Simulation summary

Crystal	Space group	Case	Functional	Result
CaAu2Sn2 intermetallic	P4/nmm	-	r²SCAN	calculated band gap with spin-orbit coupling 0.00 eV
V2CrNi9 intermetallic	P4/mmm	-	r²SCAN + spin-orbit coupling	orbital moments (spins along c, V) -0.010 μB; orbital moments (spins along a, V) -0.008 μB
Gd2Cl3	C2/m	-	r²SCAN+rVV10	rms displacement along one axis at 298 K (Gd) 0.098 Å; rms displacement along one axis at 298 K (Cl) 0.112 Å
barium magnesium arsenide (BaMg5As4)	P-3m1	temperature: 300, mass of: Ba, mass: 300.0	Boltzmann equation in r²SCAN+rVV10, with Ba's mass set to 300	mean lattice thermal conductivity at 300 K by the Boltzmann equation in r2SCAN, with one element's mass changed 1.40 W/(m K); lattice thermal conductivity in its best direction at 300 K by the Boltzmann equation in r2SCAN, with one element's mass changed 1.63 W/(m K); lattice thermal conductivity in its worst direction at 300 K by the Boltzmann equation in r2SCAN, with one element's mass changed 0.93 W/(m K); ratio of the best direction's lattice thermal conductivity to the worst's at 300 K by the Boltzmann equation in r2SCAN, with one element's mass changed 1.75; mean lattice thermal conductivity with one isotope of each element at 300 K by the Boltzmann equation in r2SCAN, with one element's mass changed 1.42 W/(m K); mean width of the phonons, as a share of their frequency, at 300 K by the Boltzmann equation in r2SCAN, with one element's mass changed 3.39 %
Y3SbS6	Cmc2_1	-	r²SCAN shifted to the HSE06 gap	refractive index at 589 nm (along a) 2.89; refractive index at 589 nm (along b) 4.11; refractive index at 589 nm (along c) 3.45
Y6WO12	R-3	W on Y's site	r²SCAN with HSE06 band edges	unpaired electrons (charge +3) 0.00; unpaired electrons (charge +2) 1; unpaired electrons (charge +1) 2; unpaired electrons (charge 0) 3
SrZnIn4 intermetallic	Cmcm	-	r²SCAN	absorption of a small sphere in water (400 to 700 nm) 10 μm²/μm³; absorption of a small sphere in water (700 to 1350 nm) 3.0 μm²/μm³
VAl intermetallic	Cmmm	-	r²SCAN	quadrupole coupling size (Al) 8.89 MHz; highest NQR line (Al) 2.59 MHz
RuPt intermetallic	R-3m	-	r²SCAN	permittivity at 633 nm (ε1) -36; permittivity at 633 nm (ε2) 36
CrCo2Ni intermetallic	P4/mmm	-	r²SCAN	states at the Fermi level per eV per atom of its element (Cr 3d) 0.51; states at the Fermi level per eV per atom of its element (Co 3d) 0.85; states at the Fermi level per eV per atom of its element (Ni 3d) 0.30
sodium lead plutonium iodide (Na2PbPuI8)	P2/m	-	r²SCAN+U	formation energy -1.11 eV per atom
ordered Rb1.5K0.5MnCl4	P-3m1	-	r²SCAN+U+rVV10	net magnetic moment 0.00 μB per atom
nickel iridium copper germanide (NiIrCuGe)	F-43m	-	r²SCAN	volume 12.5 Å³ per atom
La3Ag2Zn intermetallic	P4/mmm	-	r²SCAN	states at the Fermi level 0.78 per eV per atom
vanadium cobalt antimonide (VCoSb)	F-43m	121Sb Mössbauer spectrum	r²SCAN	isomer shift against InSb (Sb) 2.90 mm/s; quadrupole coupling (Sb) 0.00 mm/s
Sr2MgIr4Ge3	P-4m2	-	r²SCAN	permittivity at 633 nm (ε1) 2.3; permittivity at 633 nm (ε2) 18